{"compound": "orthorhombic FeOF", "space_group": "Pmn2₁", "method": "r2SCAN+U", "mean Fe on-site force constant [N/m]": 276, "mean O on-site force constant [N/m]": 241, "mean F on-site force constant [N/m]": 94}
{"compound": "orthorhombic InAsS₃", "space_group": "Cmc2₁", "system": "Sᵢ center, in the growth that favours it most", "method": "r2SCAN+rVV10 with HSE06 band edges", "formation energy at the VBM for charge state -2 [eV]": 3.92}
{"compound": "Gd₃Si₅/InAlAs₂(110) interface", "method": "r2SCAN", "interface energy E_int [J m⁻²]": -0.16}
{"compound": "Sr(IO3)2·H2O", "space_group": "C2/c", "system": "holes", "method": "r2SCAN + spin-orbit coupling", "S (600 K, doping 1e+18 cm⁻³) [μV/K]": 736, "S (600 K, doping 1e+19 cm⁻³) [μV/K]": 538, "S (600 K, doping 1e+20 cm⁻³) [μV/K]": 340, "S (600 K, doping 1e+21 cm⁻³) [μV/K]": 147}
{"compound": "tetragonal Y₂MgPt₄Al₃", "space_group": "P4̄m2", "method": "r2SCAN", "bulk resistivity times mean free path along the axis where the product is largest [×10⁻¹⁶ Ω m²]": 24.8}
{"compound": "α-SrAl₂O₄", "system": "Cr(Al) center, site 2a at 0.22 0.32 0.71", "method": "HSE06", "(2+/1+) thermodynamic transition level above the valence band edge [eV]": 0.85, "(2+/1+) thermodynamic transition level below the conduction band edge [eV]": 5.10, "(1+/0) thermodynamic transition level above the valence band edge [eV]": 3.35, "(1+/0) thermodynamic transition level below the conduction band edge [eV]": 2.60, "(0/1−) thermodynamic transition level above the valence band edge [eV]": 4.76, "(0/1−) thermodynamic transition level below the conduction band edge [eV]": 1.19}
{"compound": "hexagonal CaRh₃GeSi", "space_group": "P6̄m2", "method": "r2SCAN", "bulk resistivity times mean free path along the axis where the product is largest [×10⁻¹⁶ Ω m²]": 32.8}
{"compound": "amorphous Si₂₀.₉La₁₁.₂Mg₃K₂.₂O₆₂.₇", "method": "r2SCAN+rVV10", "remark": "a learned potential made the glass", "electronic dielectric constant": 2.89, "static dielectric constant": 10.9}
{"compound": "orthorhombic LaAuO₃", "space_group": "Pbcm", "method": "r2SCAN", "G-modulus [GPa]": 50.9, "E-modulus [GPa]": 133, "Poisson's ratio σ": 0.31, "ρ_calc [g/cm3]": 8.43, "bulk modulus [GPa]": 111, "universal elastic anisotropy index": 0.44}
{"compound": "tetragonal VRh", "space_group": "P4/mmm", "system": "at 3 GPa", "method": "r2SCAN", "relative volume variation [%]": -1.155}
{"compound": "monoclinic Ge₃AsP₂", "space_group": "C2/m", "system": "valence-band holes", "method": "HSE06 + spin-orbit coupling", "S (600 K, doping 1e+18 cm⁻³) [μV/K]": 542, "S (600 K, doping 1e+19 cm⁻³) [μV/K]": 345, "S (600 K, doping 1e+20 cm⁻³) [μV/K]": 159, "S (600 K, doping 1e+21 cm⁻³) [μV/K]": 33}
{"compound": "tetragonal Y₃Ge₆N₁₁", "space_group": "P4bm", "method": "r2SCAN", "per-atom electron population of the occupied Y(4d) states": 1.2, "mean energy of the filled yttrium 4d states measured from the valence band edge [eV]": -2.29, "per-atom electron population of the occupied Ge(4s) states": 0.9, "mean energy of the filled germanium 4s states measured from the valence band edge [eV]": -10.55, "per-atom electron population of the occupied Ge(4p) states": 1.2, "mean energy of the filled germanium 4p states measured from the valence band edge [eV]": -4.19}